First-principles data

formula	space group	case	theory	lowest optical phonon at the zone centre (negative if imaginary) [cm⁻¹]
orthorhombic Mg2Zn2S3Te	Amm2	at 4 gigapascals	DFT-r2SCAN	46.18